Crystal	Symmetry	Theory	Undoped Seebeck coefficient (a, 900 K) [μV/K]	Undoped Seebeck coefficient (c, 900 K) [μV/K]
tetragonal Al2AuCuTe4	I-4	HSE06 + SOC	-538	-471